Formula & Space group & Case & Method & Remark & Midgap formation energy [eV] \\
\hline
O$_{6}$Si$_{2}$Zr & C2/c & Zr antisite on the Si site (Zr$_\text{Si}$), in the growth that favours it most & r2SCAN with HSE06 band edges & - & 2.03 \\
BeZnSn2As4 & I-4 & Zn vacancy, in the growth that favours it most & r2SCAN with HSE06 band edges & further charges may be stable & 1.36 \\
NaP$_{2}$RbZn$_{2}$ & P$\bar{3}$m1 & Na antisite on the Rb site (Na$_\text{Rb}$), in the growth that favours it most & r2SCAN with HSE06 band edges & - & 0.27 \\
AgGaMg$_{2}$S$_{4}$ & I$\bar{4}$2m & substitutional N on the S site (N$_\text{S}$), in the growth that favours it most & r2SCAN with HSE06 band edges & further charges may be stable & 2.72 \\
tetragonal BeCdP4Si2 & I-4 & Si vacancy (V(Si)), Wyckoff position 2b at (0, 0, 0.5), most favourable chemical potential limit for the defect & r2SCAN with HSE06 band edges & - & 1.81 \\
PtSbSi & Pbca & substitutional Sn on the Sb site (Sn$_\text{Sb}$), in the growth that favours it most & r2SCAN with HSE06 band edges & - & 0.22 \\
MgO$_{5}$Sn$_{2}$ & Cmcm & Mg antisite on the Sn site (Mg$_\text{Sn}$), in the growth that favours it most & r2SCAN with HSE06 band edges & further charges may be stable & 2.69 \\
Ga$_{3}$InN$_{4}$ & Cm & Ga interstitial (Ga$_\text{i}$), in equilibrium with the phases into which the crystal would decompose & r2SCAN with HSE06 band edges & further charges may be stable & 4.62 \\
3R-silver aluminum oxide & - & O interstitial (O$_\text{i}$), in equilibrium with the phases into which the crystal would decompose & r2SCAN with HSE06 band edges & further charges may be stable & 3.60 \\
Br$_{10}$PdY$_{6}$ & P$\bar{1}$ & substitutional Se on the Br site (Se$_\text{Br}$), site 2i at 0.45 0.82 0.09, in the growth that favours it most & r2SCAN+rVV10 with HSE06 band edges & further charges may be stable & 0.18 \\
WZ aluminium arsenide & - & substitutional Ge on the As site (Ge$_\text{As}$), in the growth that favours it most & r2SCAN with HSE06 band edges & - & 0.32 \\
aluminum orthovanadate & P$\bar{1}$ & Al interstitial (Al$_\text{i}$), in the growth that favours it most & r2SCAN with HSE06 band edges & - & 1.62 \\
N$_{12}$P$_{6}$SZn$_{4}$ & I$\bar{4}$3m & S antisite on the Zn site (S$_\text{Zn}$), in equilibrium with the phases into which the crystal would decompose & r2SCAN with HSE06 band edges & - & 4.62 \\
β-boric oxide & Cmc2$_{1}$ & substitutional F on the O site (F$_\text{O}$), site 4a at 0 0.25 0.93, in the growth that favours it most & r2SCAN with HSE06 band edges & further charges may be stable & 2.11 \\
BrCuO$_{2}$Sr$_{2}$ & R$\bar{3}$m & H interstitial (H$_\text{i}$), in the growth that favours it most & r2SCAN with HSE06 band edges & - & 1.86 \\
LaOS & Cmce & S-site vacancy (V$_\text{S}$), in the growth that favours it most & r2SCAN with HSE06 band edges & - & 0.68 \\